Calculated properties

- InScY2S6 (space group #146): DFT (r2SCAN) maximum Pockels coefficient r_max 2.86 pm/V, largest product of the cubed refractive index and the Pockels coefficient 47.7 pm/V, maximum n³r/ε with ε along the applied field 2.37 pm/V
- InAlAs2 (space group R3m): r2SCAN and r2SCAN+rVV10 maximum Pockels coefficient r_max 2.64 pm/V, largest product of the cubed refractive index and the Pockels coefficient 82.2 pm/V, maximum n³r/ε with ε along the applied field 6.73 pm/V
- Al4Y4O11 (space group #6): DFT (r2SCAN) maximum Pockels coefficient r_max 6.06 pm/V, largest product of the cubed refractive index and the Pockels coefficient 61.0 pm/V, maximum n³r/ε with ε along the applied field 3.20 pm/V
- BeZn2MgO4 (space group #121): DFT (r2SCAN) maximum Pockels coefficient r_max 1.82 pm/V, largest product of the cubed refractive index and the Pockels coefficient 11.9 pm/V, maximum n³r/ε with ε along the applied field 1.54 pm/V
- ordered Sr0.25Ca0.75SnO3 (space group #6): DFT (r2SCAN) maximum Pockels coefficient r_max 0.29 pm/V, largest product of the cubed refractive index and the Pockels coefficient 2.27 pm/V, maximum n³r/ε with ε along the applied field 0.16 pm/V